Computed values

When NaFeBi2O6 (R3) is calculated with r²SCAN+rVV10 (remark: other calculations of this phase find no net moment), the magnetic moment is 4.99 μB per formula unit. We ran r²SCAN on Cu$_3$MnGa$_2$Se$_6$ (Fdd2, no. 43) and found that its net magnetic moment is 4.00 μB/formula unit. We ran r²SCAN on Co$_3$CuNi (Cm, no. 8) (remark: another spin order may be lower) and found that its total spin moment is 6.24 μB/formula unit. We ran r²SCAN on Sc$_2$Zr$_3$In$_{10}$Sn$_5$ (F222, no. 22) and found that its magnetic moment per formula unit is 0.00 μB. We ran r²SCAN on SrCaTb$_2$Co$_2$Ru$_2$Si$_4$ (P222$_1$, no. 17) (remark: 4f moments left out) and found that its total spin moment is 0.64 μB/formula unit. We ran GGA-PBE on GdMg$_7$ (Cmcm, no. 63) and found that its total magnetic moment per formula unit is 0.00 μB. When TiMoCu (P4/nmm, no. 129) is calculated with r²SCAN, the net moment per formula unit is 0.00 μB. We ran r²SCAN+D4 on HgTe (P3$_2$21, no. 154) and found that its total magnetic moment per formula unit is 0.00 Bohr magnetons. When PdNi$_2$ (I4/mmm, no. 139) is calculated with GGA-PBEsol, the total magnetic moment per formula unit is 1.66 Bohr magnetons. When HgRhF6 (R-3) is calculated with r²SCAN (remark: other calculations of this phase find no net moment), the total magnetic moment per formula unit is 1.00 μB. We ran r²SCAN on YTa(PO4)2(SeO4) (Cc) and found that its total magnetic moment is 0.00 μB/formula unit. We ran r²SCAN+rVV10 on K$_4$TeSe$_2$ (R$\bar{3}$m, no. 166) and found that its net magnetic moment is 0.00 μB per formula unit. We ran r²SCAN on SrIr$_2$P$_2$ (P3$_2$21, no. 154) and found that its magnetic moment is 0.00 μB per formula unit. When MnZnGe (P4/nmm, no. 129) is calculated with r²SCAN (remark: the magnetic order is undecided), the net magnetic moment is 0.00 μB/formula unit. When MgIr2Ga4 (P4/mmm) is calculated with r²SCAN, the total spin moment per formula unit is 0.00 μB. When Sr3MnO5 (P21/m) is calculated with r²SCAN+U, the total magnetic moment is 0.00 μB/formula unit. When Cd$_2$Re$_2$O$_7$ (Fd$\bar{3}$m, no. 227) is calculated with r²SCAN (remark: in its own antiferromagnetic order), the net moment is 0.00 μB/formula unit. When Ba$_2$CuO$_2$I (P2$_1$/m, no. 11) is calculated with r²SCAN+U+rVV10, the total magnetic moment per formula unit is 0.00 Bohr magnetons. When KBiS$_2$ (Fd$\bar{3}$m, no. 227) is calculated with GGA-PBE, the total spin moment per formula unit is 0.00 μB. When Cs$_2$RbIrO$_6$ (Fm$\bar{3}$m, no. 225) is calculated with GGA-PBEsol, the magnetic moment is 0.00 μB/formula unit. We ran r²SCAN on EuTiN$_2$ (Pmmn, no. 59) and found that its magnetic moment is 6.94 μB per formula unit. We ran r²SCANh on Hf$_2$TiO$_6$ (P4$_2$/mnm, no. 136) and found that its magnetic moment is 0.00 μB/formula unit. When SrSc$_2$O$_4$ (Cmcm, no. 63) is calculated with r²SCAN, the total magnetic moment per formula unit is 0.00 μB. When Sr$_2$Mn$_2$GeO$_7$ (P$\bar{4}$2$_1$m, no. 113) is calculated with PBE+U (remark: another spin order may be lower), the total spin moment is 8.00 μB/formula unit.